Computed values

DFT (LDA) run on sphalerite ZnTe finished: conventional cell volume (8 atoms) = 216.8 Å³